Crystal & Symmetry & Theory & Result \\
\hline
ZrTi2Pd4Sb4 & I-42m & GGA-PBEsol & volume of the unit cell 468.5 Å³; number of atoms in the cell 22 \\
gamma-triphosphorus pentanitride & Imm2 & r2SCAN+rVV10 & unit-cell volume 151.7 Å³; number of atoms in the cell 16; volume per atom 9.480 Å³ \\
Al$_{5}$N$_{2}$As$_{2}$Sb & R3m & GGA-PBEsol & volume of the conventional unit cell (hexagonal axes, Z = 3) 543.9 Å³ \\
SrBa$_{3}$N$_{2}$FBr & Pm & GGA-PBEsol & unit cell volume (Z = 2) 385.0 Å³; volume per atom 24.07 Å³ \\
PdPtGe & P4/nmm & r2SCAN+SOC & volume of the unit cell (6 atoms) 95.18 Å³ \\
TaScN$_{2}$O & Pmc2$_{1}$ & MACE-MPA-0 (machine-learned potential) & unit cell volume 122.7 Å³; number of formula units Z 2; volume per atom 12.27 Å³ \\
Ag$_{3}$Cu$_{3}$O$_{2}$ & P1 & GGA-PBEsol & cell volume 101.5 Å³; number of formula units Z 1 \\
epsilon-InAu$_{3}$ & - & r²SCAN & cell volume V 147.1 Å³; number of atoms in the cell 8 \\
Sr2RuHgO6 & C2/m & HSE & volume of the conventional unit cell (Z = 2) 278.1 Å³ \\
ZnZr$_{5}$ & P$\bar{6}$2m & OFR2 & unit cell volume (Z = 1) 128.1 Å³ \\
Pt2HfGa & I4/mmm & r²SCAN & cell volume 132.4 Å³; number of atoms in the cell 8 \\
HgCdSe$_{2}$ & P3m1 & GGA-PBEsol & unit cell volume 114.7 Å³; number of atoms in the cell 4 \\
InGe$_{3}$N$_{5}$ & Cc & r²SCAN & cell volume 468.7 Å³; number of formula units Z 4 \\
KCs$_{4}$F$_{5}$ & I4/m & r²SCAN & cell volume V 510.0 Å³; number of formula units Z 2; volume per atom 25.50 Å³ \\
NpBa$_{2}$LiO$_{6}$ & C2/m & r²SCAN & volume of the unit cell (20 atoms) 294.2 Å³ \\
Au4Si & I-42m & r²SCAN & unit cell volume (10 atoms) 180.3 Å³ \\